First-principles data

With r2SCAN, we obtain for TiTa₂Ir (P4₂/mmc, tetragonal) a unit cell volume (8 atoms) of 132.2 Å³ and a volume per atom of 16.53 Å³.
Calculations on WMoN₂ (P6₃/mmc, hexagonal) with PBE yield a unit cell volume of 81.10 Å³, a number of formula units Z of 2 and a volume per atom of 10.14 Å³.
With r2SCAN+SOC, we obtain for TaCuZn2 (P4mm) a unit cell volume of 56.80 Å³, a number of atoms in the cell of 4 and a volume per atom of 14.20 Å³.
With PBEsol, we obtain for Pb₃S₂Te (P-3m1, trigonal) a unit cell volume (6 atoms) of 168.6 Å³ and a volume per atom of 28.09 Å³.
With HSE06, we obtain for La₈V₇WO₃₂ (P1, triclinic) a unit cell volume (Z = 1) of 673.4 Å³.
Calculations on Mg₂CdHgS₃Se (Pm, monoclinic) with r2SCAN yield a unit cell volume of 199.8 Å³, a number of formula units Z of 1 and a volume per atom of 24.97 Å³.
With GFN1-xTB (tight binding), we obtain for AlGa₃PAs₃ (Pm, monoclinic) a unit cell volume of 184.3 Å³ and a number of formula units Z of 1.
With PBEsol, we obtain for Li4Ba2Ca2SbAs3 (Cm) (remark: doubtful: it relaxed to a cell whose proportions differ from the given one's by over 8%) a unit cell volume of 573.2 Å³ and a number of formula units Z of 2.
Calculations on copper thiophosphate (P-43m, cubic) with HSE06 yield a unit cell volume (8 atoms) of 140.8 Å³.
With r2SCAN+rVV10, we obtain for LuY2IrI3 (P21/m) a unit cell volume of 439.5 Å³ and a number of formula units Z of 2.
Calculations on graphite (carbon) (P6₃/mmc, hexagonal) with r2SCAN+rVV10 yield a unit cell volume of 34.76 Å³, a number of atoms in the cell of 4 and a volume per atom of 8.689 Å³.
Calculations on MAX-phase Nb₂CGa with PBE yield a unit cell volume (Z = 2) of 116.5 Å³.
With rev-vdW-DF2, we obtain for ScZr₂Al (I4/mmm, tetragonal) a unit cell volume of 165.6 Å³ and a number of atoms in the cell of 8.
Calculations on ordered Cs₁.₅K₀.₅PdH₂ (Amm2, orthorhombic) with PET-MAD-S 1.6+D3(BJ) (machine-learned potential) yield a unit cell volume (20 atoms) of 486.3 Å³ and a volume per atom of 24.32 Å³.
Calculations on Mg4VS5 (I4/m) with r2SCAN+rVV10 yield a unit cell volume of 343.4 Å³ and a number of atoms in the cell of 20.
With PET-OMat-S (machine-learned potential), we obtain for WCuIrRh (I-4m2, tetragonal) a unit cell volume (Z = 2) of 112.7 Å³ and a volume per atom of 14.09 Å³.
With PBEsol, we obtain for HfZr2TiN4 (Fmmm) a unit cell volume of 356.8 Å³, a number of formula units Z of 4 and a volume per atom of 11.15 Å³.
With r2SCAN, we obtain for MnSi₁₅N₃₂ (R-3, rhombohedral) a unit cell volume (hexagonal axes) of 1060 Å³, a number of formula units Z of 3 and a volume per atom of 7.360 Å³.
Calculations on TiFeCoGa (F-43m, cubic) with AM05 yield a unit cell volume (16 atoms) of 187.9 Å³ and a volume per atom of 11.74 Å³.
Calculations on Hf₂Ti₃ZrN₆ (P-3m1, trigonal) with BEEF-vdW yield a unit cell volume (Z = 1) of 129.8 Å³ and a volume per atom of 10.82 Å³.
With vdW-DF-cx, we obtain for SnWO₅ (I4mm, tetragonal) a unit cell volume of 265.3 Å³, a number of atoms in the cell of 14 and a volume per atom of 18.95 Å³.
With PBEsol, we obtain for NbReSi (P-62m, hexagonal) a unit cell volume (9 atoms) of 131.9 Å³ and a volume per atom of 14.66 Å³.
With r2SCAN, we obtain for Pd6Cu5Se (Immm) a unit cell volume (24 atoms) of 329.3 Å³.
Calculations on germanium monoxide (P4/nmm, tetragonal) with r2SCAN+rVV10 yield a unit cell volume of 54.56 Å³, a number of atoms in the cell of 4 and a volume per atom of 13.64 Å³.
Calculations on TiCrPd₆ (P4/mmm, tetragonal) with r2SCAN yield a unit cell volume of 118.6 Å³, a number of formula units Z of 1 and a volume per atom of 14.82 Å³.
With r2SCAN+U, we obtain for Nb₂MoO₆ (P2/c, monoclinic) a unit cell volume (18 atoms) of 214.7 Å³.
With PET-OMat-S+D3(BJ) (machine-learned potential), we obtain for Li2TaNbO6 (R3) a unit cell volume (hexagonal axes, 30 atoms) of 318.9 Å³.
Calculations on carbon dioxide (P3₂21, trigonal) with SevenNet-0+D3(BJ) (machine-learned potential) yield a unit cell volume of 64.58 Å³, a number of formula units Z of 3 and a volume per atom of 7.175 Å³.
Calculations on AlC₃NH₈Cl₂ (P-1, triclinic) with r2SCAN+rVV10 yield a unit cell volume (30 atoms) of 333.0 Å³ and a volume per atom of 11.10 Å³.
With PBEsol, we obtain for PbZn₂SSe₂ (P3m1, trigonal) a unit cell volume of 245.2 Å³, a number of formula units Z of 2 and a volume per atom of 20.43 Å³.
Calculations on ordered Ta₀.₅Nb₀.₅Se₄ (P422, tetragonal) with PBE yield a unit cell volume of 233.0 Å³ and a number of atoms in the cell of 10.
Calculations on Zr₄CBi₂N (P-3m1, trigonal) with r2SCAN yield a unit cell volume of 148.1 Å³ and a number of formula units Z of 1.